Simulation summary

formula, space group, functional, spin moment of Eu [μB]
EuPd2Si2, I4/mmm, PBE+D3, 6.61